DFT results

Compound; Space group; Functional; Remark; Wiedemann–Franz electronic thermal conductivity at 300 K [W/m·K]; Bulk modulus divided by modulus of rigidity; P-wave velocity V_P [km s⁻¹]; Shear sound velocity [km s⁻¹]; Average acoustic velocity [km s⁻¹]; Debye characteristic temperature [K]; κ_min [W/m·K]
orthorhombic Cd2Ba; Imma; DFT-r2SCAN; metallic, and in good metals electrons carry most of the heat; 9.6; 4.29; 2.50; 1.05; 1.19; 112; 0.25
orthorhombic PbIn4Sr3; Cmcm; DFT-r2SCAN; metallic, and in good metals electrons carry most of the heat; 9.8; 1.49; 3.37; 2.01; 2.22; 209; 0.41
C15 Ir2Y; Fd-3m; DFT-r2SCAN; metallic, and in good metals electrons carry most of the heat; 10; 2.33; 4.78; 2.50; 2.80; 319; 0.80
hexagonal AlCu2Sr; P6_3/mmc; DFT-r2SCAN; metallic, and in good metals electrons carry most of the heat; 70; 1.94; 4.57; 2.53; 2.82; 303; 0.70
cubic InAgScY; F-43m; DFT-r2SCAN; metallic, and in good metals electrons carry most of the heat; 15; 2.22; 4.32; 2.29; 2.56; 267; 0.61
tetragonal InTi; P4/mmm; DFT-r2SCAN; metallic, and in good metals electrons carry most of the heat; 45; 1.65; 4.94; 2.86; 3.18; 352; 0.82
tetragonal Ga2CuMgLa; I-4m2; DFT-r2SCAN; metallic, and in good metals electrons carry most of the heat; 36; 1.64; 4.68; 2.71; 3.01; 328; 0.75
orthorhombic NbTa2Sb; Ama2; DFT-r2SCAN; metallic, and in good metals electrons carry most of the heat; 11; 2.11; 4.92; 2.65; 2.96; 334; 0.82